At the r2SCAN level, Nb2PdGa [#123] shows a Ga 4p orbital occupancy per atom of 2.3 and an E_F-referenced center of mass of the occupied Ga 4p partial DOS of -3.06 eV.

At the r2SCAN level, elpasolite Cs2KEuF6 shows a Cs 5p orbital occupancy per atom of 5.9, a mean energy of the filled cesium 5p states measured from the valence band edge of -6.74 eV, a K 3p orbital occupancy per atom of 6.0, a mean energy of the filled potassium 3p states measured from the valence band edge of -10.72 eV, a Eu 5d orbital occupancy per atom of 1.1 and a mean energy of the filled europium 5d states measured from the valence band edge of -3.26 eV.

According to r2SCAN, Y3ZnN [Pnma] has an Y 4d orbital occupancy per atom of 2.0, an E_F-referenced center of mass of the occupied Y 4d partial DOS of -1.95 eV, a Zn 3d orbital occupancy per atom of 9.9, an E_F-referenced center of mass of the occupied Zn 3d partial DOS of -7.01 eV, a N 2p orbital occupancy per atom of 4.2 and an E_F-referenced center of mass of the occupied N 2p partial DOS of -3.75 eV.

According to r2SCAN, Nb2Fe3Ru [#166] has a Nb 4d orbital occupancy per atom of 4.3, an E_F-referenced center of mass of the occupied Nb 4d partial DOS of -2.36 eV, a Fe 3d orbital occupancy per atom of 6.7, an E_F-referenced center of mass of the occupied Fe 3d partial DOS of -2.93 eV, a Ru 4d orbital occupancy per atom of 7.3 and an E_F-referenced center of mass of the occupied Ru 4d partial DOS of -3.20 eV.